Formula; Theory; Remark; Result
a-As3S7; r2SCAN+rVV10; a learned potential made the glass; "average Born effective charge of As 1.80 e; average Born effective charge of S -0.77 e"
amorphous Ge20Si12As5Se63; r2SCAN+rVV10; a learned potential made the glass; "average Born effective charge of As 1.33 e; average Born effective charge of Ge 2.28 e; average Born effective charge of Se -1.27 e; average Born effective charge of Si 2.36 e"
a-Al–La–Sr–O (26.5 at.% Al, 10.2 at.% La, 4.1 at.% Sr and 59.2 at.% O); r2SCAN+rVV10; a learned potential made the glass; "average Born effective charge of Al 2.64 e; average Born effective charge of La 3.91 e; average Born effective charge of O -2.03 e; average Born effective charge of Sr 2.49 e"
a-Si–Ca–B–O–N (25.4 at.% Si, 7.5 at.% Ca, 4.5 at.% B, 57.6 at.% O and 5 at.% N); r2SCAN+rVV10; a learned potential made the glass; "average Born effective charge of B 2.19 e; average Born effective charge of Ca 2.34 e; average Born effective charge of N -1.98 e; average Born effective charge of O -1.70 e; average Born effective charge of Si 3.17 e"
a-Ga–In–Si–Zn–O (11.2 at.% Ga, 11.2 at.% In, 11.2 at.% Si, 5 at.% Zn and 61.2 at.% O); r2SCAN+rVV10; a learned potential made the glass; "average Born effective charge of Ga 2.91 e; average Born effective charge of In 3.21 e; average Born effective charge of O -1.89 e; average Born effective charge of Si 3.28 e; average Born effective charge of Zn 2.13 e"
a-Si:H (78 at.% Si and 22 at.% H, ρ = 2.140 g/cm³); r2SCAN+rVV10; a learned potential made the glass; "average Born effective charge of H -0.63 e; average Born effective charge of Si 0.18 e"
a-SbTeSeS (atomic ratio Sb:Te:Se:S = 52:14:21:13); r2SCAN+rVV10; a learned potential made the glass; "average Born effective charge of S -2.43 e; average Born effective charge of Sb 2.15 e; average Born effective charge of Se -2.42 e; average Born effective charge of Te -2.10 e"
a-Hf–La–Sr–Al–O (12.2 at.% Hf, 9.5 at.% La, 9.5 at.% Sr, 8.3 at.% Al and 60.6 at.% O); r2SCAN+rVV10; a learned potential made the glass; "average Born effective charge of Al 2.66 e; average Born effective charge of Hf 4.55 e; average Born effective charge of La 4.04 e; average Born effective charge of O -2.30 e; average Born effective charge of Sr 2.51 e"